DFT results

Formula	Space group	Case	Theory	EA − E_VBM of the defect (DD-RSH-CAM) [eV]	DD-RSH-CAM depth of the defect's deepest level from the nearer band edge [eV]	Hi donor transition level below the CBM, calculated with DD-RSH-CAM [eV]	Formation energy of interstitial H⁺ with the Fermi level at the valence band maximum (DD-RSH-CAM, H2 gas reference) [eV]
monoclinic (N3S4)(NO3)	P21/c	hydrogen in an interstitial position	the study of a defect in DD-RSH-CAM (with r2SCAN+rVV10's lattice and size correction)	3.15	1.53	1.53	-2.23
rhombohedral ZnAl4As4Se	R3m	hydrogen in an interstitial position	the study of a defect in DD-RSH-CAM (with r2SCAN+rVV10's lattice and size correction)	1.20	1.09	1.09	0.77